First-principles data

Crystal & Symmetry & Theory & Result \\
\hline
SiGeO$_{4}$ & I-4 & DFT-r2SCAN & unit cell volume 183.9 Å³; number of formula units Z 2 \\
anti-bixbyite magnesium phosphide & - & DFT-r2SCAN & conventional cell volume 1732 Å³; number of formula units Z 16 \\
IrB$_{3}$S$_{3}$ & Cm & DFT-r2SCAN & volume of the conventional unit cell (14 atoms) 170.8 Å³ \\
BaGe$_{2}$P$_{2}$ & P4$_{2}$mc & r2SCAN+rVV10 & unit cell volume (Z = 4) 491.0 Å³ \\